Calculated properties

We ran DFT-r2SCAN on SnP [I4/mmm] and found that its density is 5.32 g cm⁻³, its cohesive energy E_c is 3.16 eV/atom and its DOS at E_F is 0.382 per eV per atom. When SnP (hexagonal) is measured, the density is 4.98 g/cm³ (298 K). We ran DFT-PBEsol on Nb5HfC6 [C2/m] and found that its formation energy is -0.69 eV/atom. We ran DFT-r2SCAN on Be on Ga's site next to interstitial H in zinc-blende GaSb [F-43m] (remark: at or just beyond a band edge in HSE06) and found that its (0/2-) charge transition level above the VBM is 0.66 eV. We ran r2SCAN+rVV10 on Pm-3n Mo3Si(100) on Fm-3m Ni(100) and found that its work per unit area to separate the interface into two free surfaces is 5.09 J m-2, its shortest film–substrate distance is 2.29 Å and its work function difference (Mo3Si minus Ni) is -0.35 eV. We ran DFT-r2SCAN on Al6Cu6Ca [Immm] and found that its DOS(E_F) is 0.28 per eV per atom. When MgZnO (12.5% Mg)/CdZnO (25% Cd) (substrate: Mg0.1875Zn0.8125O(0001)) is calculated with HSE06 + spin-orbit coupling, the conduction band offset ΔE_c (positive if lower in Mg0.125Zn0.875O) is -0.720 eV, the theoretical energy gap of Mg0.125Zn0.875O is 2.74 eV and the theoretical energy gap of Cd0.25Zn0.75O is 1.86 eV. When Co2CrTe6 [R3] is calculated with DFT-r2SCAN, the Co–Te nearest-neighbor distance is 2.54 Å and the Cr–Te nearest-neighbor distance is 2.69 Å. When Bi2Pd6Te [Immm] is calculated with DFT-HSE06, the theoretical E_gap with SO coupling is 0.00 eV. We ran DFT-HSE06 on TiCu2Ag2Se4 [I-42m] and found that its theoretical smallest direct gap is 2.391 eV. We ran WC on InGaPBi [P3m1] and found that its volume per atom is 28.3 Å³ per atom. We ran DFT-r2SCAN on the (101) surface of Sc5Si2Te [I4/mcm] (ending in Sc over Si) and found that its work function Φ is 3.07 eV. When HfTi2Ga [P4/mmm] is calculated with WC, the DOS near E_F (about ±0.2 eV) is 0.889 states/eV per atom. We ran DFT-r2SCAN on InZn2Mg [P4/mmm] and found that its mean Bader charge on magnesium atoms is 1.56 e, its mean Bader charge on zinc atoms is -0.50 e and its mean Bader charge on indium atoms is -0.55 e. We ran DFT-r2SCAN on SrCuSn [Imm2] and found that its formation energy is -0.45 eV/atom. We ran DFT-HSE06 on Bi2Sb2Te3Se3 [R3m] and found that its theoretical E_g is 0.54 eV. When Gd2O2Te [I4/mmm] is calculated with DFT-r2SCAN (remark: without scattering by spins), the lattice thermal conductivity along the a axis at 300 K from the Boltzmann transport equation with r2SCAN is 6.63 W/(m K), the r2SCAN lattice thermal conductivity κ_L in the b direction at 300 K from the phonon Boltzmann equation is 6.63 W/(m K), the c-axis lattice thermal conductivity at 300 K from the Boltzmann transport equation with r2SCAN is 1.94 W/(m K), the mean κ_lat at 300 K with no phonon–isotope scattering (r2SCAN phonon BTE) is 5.11 W/(m K) and the highest principal lattice thermal conductivity (LTC) at 300 K from an r2SCAN phonon BTE calculation is 6.63 W/(m K).